Simulation summary

DFT (PBE) gives ZnCdCu2F8 [Cmme, No. 67] a cell volume V of 578.8 Å³, a number of atoms in the cell of 48 and a volume per atom of 12.06 Å³.
r2SCAN+rVV10 predicts that Cs2Nb3O5Cl7 [C2/c] has a cell volume V of 1593 Å³ and a number of formula units Z of 4.
DFT (PBEsol) gives GeSn2N4 [Pm] a cell volume V (Z = 2) of 207.7 Å³ and a volume per atom of 14.83 Å³.
MS0 gives CuNi3 [Fmmm, No. 69] a cell volume V (16 atoms) of 169.0 Å³.